derived from the RPA on the spins' coupling (on r2SCAN+U's orbitals) run on VSiO3 (space group C2/c) finished: EFM − E_AFM for the lowest antiparallel configuration (RPA) = 141 meV per magnetic atom